First-principles data

According to r2SCAN+U, HgMnO₈Se₂ in C2/m has an energy above hull (E_hull) of 28 meV per atom, a theoretical density of 5.16 g/cm^3 and a SOC-corrected formation energy of -0.999 eV atom⁻¹. According to r2SCAN+U, Na3NpBr6 in P21/c has an energy above hull (E_hull) of 33 meV per atom and a theoretical density of 4.22 g/cm^3. According to r²SCAN, As₂FeNb₂Ru in Pm has an energy above hull (E_hull) of 59 meV per atom, a cohesive energy of 5.43 eV atom⁻¹ and a theoretical density of 8.36 g/cm^3. According to r2SCAN+rVV10, AgIn₅Se₈ in P4̄2m has an energy above hull (E_hull) of 6 meV per atom, a cohesive energy of 3.34 eV atom⁻¹ and a theoretical density of 5.52 g/cm^3. According to r²SCAN, BaO₇Pa₂Rb₂ in I4/mmm has an energy above hull (E_hull) of 0.0 meV per atom, a cohesive energy of 6.31 eV atom⁻¹, a theoretical density of 6.52 g/cm^3 and a SOC-corrected formation energy of -3.314 eV atom⁻¹. According to r2SCAN+rVV10, C₁₈H₁₃NO in C2/c has an energy above hull (E_hull) of 206 meV per atom, a cohesive energy of 5.37 eV atom⁻¹ and a theoretical density of 1.41 g/cm^3. According to r2SCAN+rVV10, C₁₂H₁₄Br₂I₄N₂Pb in P2₁/c has an energy above hull (E_hull) of 166 meV per atom, a cohesive energy of 4.35 eV atom⁻¹, a theoretical density of 3.17 g/cm^3 and a SOC-corrected formation energy of -0.148 eV atom⁻¹. At the r²SCAN level, BeLi₂S₄Si in I4̄ shows an energy above hull (E_hull) of 0.0 meV per atom, a cohesive energy of 4.15 eV atom⁻¹ and a theoretical density of 2.09 g/cm^3. According to r2SCAN+rVV10, Ag2HfTe3 in P21/m has an energy above hull (E_hull) of 60 meV per atom, a cohesive energy of 3.89 eV atom⁻¹, a theoretical density of 7.57 g/cm^3 and a SOC-corrected formation energy of -0.467 eV atom⁻¹. According to r2SCAN+rVV10, Cs₆MnTe₄ in P6₃mc has an energy above hull (E_hull) of 0.0 meV per atom, a cohesive energy of 2.84 eV atom⁻¹, a theoretical density of 4.24 g/cm^3 and a SOC-corrected formation energy of -1.191 eV atom⁻¹. According to r2SCAN+U+rVV10, Cl₅FeK₃ in I422 has an energy above hull (E_hull) of 31 meV per atom and a theoretical density of 2.40 g/cm^3. According to r²SCAN, Cu₃PSSe₃ in Cm has an energy above hull (E_hull) of 11 meV per atom, a cohesive energy of 3.44 eV atom⁻¹ and a theoretical density of 5.21 g/cm^3. At the r2SCAN+rVV10 level, I₈K₃PbRb₃ in R3̄m shows an energy above hull (E_hull) of 17 meV per atom, a cohesive energy of 2.83 eV atom⁻¹, a theoretical density of 3.69 g/cm^3 and a SOC-corrected formation energy of -1.472 eV atom⁻¹. At the r2SCAN+rVV10 level, C₅H₅BrCuIN₂ in P2₁/c shows an energy above hull (E_hull) of 239 meV per atom, a cohesive energy of 4.53 eV atom⁻¹, a theoretical density of 3.16 g/cm^3 and a SOC-corrected formation energy of -0.070 eV atom⁻¹. At the r²SCAN level, Ba₇Nb₃O₁₅ in P1 shows an energy above hull (E_hull) of 24 meV per atom, a cohesive energy of 6.09 eV atom⁻¹ and a theoretical density of 5.89 g/cm^3. According to r2SCAN+rVV10, C₁₉H₁₅NO₃S in P1̄ has an energy above hull (E_hull) of 182 meV per atom, a cohesive energy of 5.24 eV atom⁻¹ and a theoretical density of 1.53 g/cm^3.